Within r2SCAN+rVV10, Ta₅Ni₂OsSe₂ (P4mm, No. 99) is found to have a volume of the unit cell of 167.7 Å³, a number of formula units Z of 1 and a volume per atom of 16.77 Å³.
SnGeSe₂ (Pmn2₁, No. 31) was studied in rev-vdW-DF2, where its cell volume equals 203.6 Å³ and its number of formula units Z equals 2.